First-principles data

compound & symmetry & system & method & result \\
\hline
HoP₅ & P2₁/m, no. 11 & - & r2SCAN & S_vib at 50 K 12.0 J/(mol K); S_vib at 100 K 42.0 J/(mol K); S_vib at 200 K 101.4 J/(mol K); S_vib at 298 K 148.2 J/(mol K); S_vib at 600 K 244.2 J/(mol K); S_vib at 1000 K 318.0 J/(mol K) \\
Hf₄TiN₅ & I4/m, no. 87 & (110)-oriented surface, 5.0 Å thick film & PBEsol+DMFT & γ 12.94 mJ/(mol K²) \\
Y₅Pd₂In & I4/mcm, no. 140 & - & r2SCAN & E_above_hull 16 meV per atom; cohesive energy per atom 4.55 eV atom⁻¹; N(E_F) 0.95 per eV per atom; unrenormalized Sommerfeld coefficient γ_0 17.92 mJ/(mol K²); crystallographic density D_x 6.13 g/cm^3 \\
Ba2Pd4Bi3Sb & P-4m2 & - & r2SCAN+rVV10 & E_above_hull 22 meV per atom; cohesive energy per atom 4.00 eV atom⁻¹; N(E_F) 0.50 per eV per atom; unrenormalized Sommerfeld coefficient γ_0 11.7 mJ/(mol K²); crystallographic density D_x 9.39 g/cm^3; DFT+SOC formation energy -0.707 eV atom⁻¹ \\